Cr4MgSe8 in F-43m, cubic; r2SCAN; cell volume V (52 atoms): 1144 Å³; volume per atom: 22.00 Å³
BiCu2LaO2Se2 in Cmm2, orthorhombic; r2SCAN; unit cell volume (48 atoms): 852.5 Å³
MoSi2-type AlAu2; LDA; volume of the conventional unit cell: 95.14 Å³; number of atoms in the cell: 6; volume per atom: 15.86 Å³
Co3Ni2Si10 in C2/m, monoclinic; PBEsol; volume of the conventional unit cell (30 atoms): 378.3 Å³
O22S4Sb3V in P1, triclinic; r²SCAN+rVV10; conventional cell volume: 360.3 Å³; number of formula units Z: 1
KHC2O in P1, triclinic; r²SCAN+rVV10; conventional cell volume (80 atoms): 966.4 Å³; volume per atom: 12.08 Å³
I4MgZn in P2/m, monoclinic; rev-vdW-DF2; volume of the conventional unit cell: 198.5 Å³; number of formula units Z: 1
Mo3C2 in P4/mbm; mBEEF; conventional cell volume (Z = 2): 108.1 Å³
Nb3Sn2V in Amm2, orthorhombic; SCAN+rVV10; unit-cell volume: 217.1 Å³; number of atoms in the cell: 12; volume per atom: 18.09 Å³
SiSn2 in P3m1, trigonal; PET-MAD-S 1.6 (machine-learned potential); volume of the unit cell (Z = 2): 179.8 Å³; volume per atom: 29.97 Å³
Ga2AlPAs2 in Pm; PET-MAD-S 1.6 (machine-learned potential); unit cell volume (12 atoms): 263.9 Å³
Co3Cu2Th in Amm2, orthorhombic; r2SCAN; unit cell volume: 175.2 Å³; number of formula units Z: 2; volume per atom: 14.60 Å³
BSb in P63mc; TM; cell volume (Z = 2): 70.56 Å³
HfMn4Zr in F-43m, cubic; r2SCAN (remark: doubtful); unit-cell volume: 348.4 Å³; number of formula units Z: 4
Ca3CdO4 in Cmmm, orthorhombic; PBEsol; conventional cell volume: 214.7 Å³; number of atoms in the cell: 16; volume per atom: 13.42 Å³
GeHfHgO5 in C2/c, monoclinic; r2SCAN; cell volume: 457.0 Å³; number of formula units Z: 4
Pt2Si in P63/mmc, hexagonal; PBEsol; volume of the conventional unit cell: 87.54 Å³; number of formula units Z: 2
Cu3Ru in P4/mmm, tetragonal; PBEsol; unit-cell volume: 47.87 Å³; number of atoms in the cell: 4; volume per atom: 11.97 Å³
AsBGaSb in Pmm2, orthorhombic; PET-MAD-S 1.6 (machine-learned potential); unit cell volume (Z = 1): 81.53 Å³; volume per atom: 20.38 Å³
IInSe in Pnma, orthorhombic; HSE06+D3; volume of the unit cell (Z = 4): 395.5 Å³
O4SbV in I41/a, tetragonal; TM; cell volume (Z = 4): 285.3 Å³
Co3Al4 in Ia-3d; r2SCAN; unit cell volume: 1420 Å³; number of atoms in the cell: 112
CaSb4 in P21/c; HSE06; cell volume V (Z = 2): 363.9 Å³
B2CrTa in Pm, monoclinic; r2SCAN; unit cell volume (4 atoms): 39.33 Å³
La4Zn3In in R-3m; r2SCAN; cell volume V (hexagonal axes): 664.1 Å³; number of atoms in the cell: 24; volume per atom: 27.67 Å³
CoLiNbSe4 in R3m, rhombohedral; r2SCAN; volume of the conventional unit cell (hexagonal axes): 399.4 Å³; number of atoms in the cell: 21
SrW2O7 in I4/mmm; r2SCAN; cell volume: 252.0 Å³; number of atoms in the cell: 20
Cl4F2Tl2U in C2/m, monoclinic; r²SCAN+rVV10; unit cell volume (Z = 2): 454.7 Å³
LaO4P in P6422, hexagonal; PBE; unit cell volume (18 atoms): 298.3 Å³
GeSi3 in R3m, rhombohedral; LDA; unit cell volume (hexagonal axes): 240.8 Å³; number of formula units Z: 3; volume per atom: 20.06 Å³
Ag2CdMg in P4/mmm, tetragonal; HSE06; unit cell volume: 75.16 Å³; number of atoms in the cell: 4
Ag3Ga in P-6m2, hexagonal; r²SCAN+rVV10; volume of the unit cell (4 atoms): 66.80 Å³